Simulation summary

Mg₄Se₃S [R3m]; GGA-PBEsol; unit cell volume (hexagonal axes) 762.0 Å³; number of formula units Z 3; volume per atom 31.75 Å³
Ni₂TaLaGe₂ [P-3m1]; GGA-PBEsol; unit cell volume 103.2 Å³; number of atoms in the cell 6; volume per atom 17.20 Å³
NiTe [Cmcm]; HISS+SOC; unit cell volume 152.2 Å³; number of formula units Z 4
NaBiTe2 [P4/mmm]; GGA-PBE; volume of the unit cell 129.2 Å³; number of formula units Z 1
HgPbSSe [P3m1]; PET-OMAD-S (machine-learned potential); unit cell volume (Z = 1) 110.2 Å³
Ga₄P₂SbAs [Pm]; MACE-MPA-0 (machine-learned potential); volume of the unit cell 189.6 Å³; number of formula units Z 1; volume per atom 23.70 Å³
Cu2InAlSe4 [I-4]; r²SCAN; cell volume (16 atoms) 368.8 Å³
BiNa₂Cs [R-3m]; HSE; cell volume (hexagonal axes) 495.1 Å³; number of formula units Z 3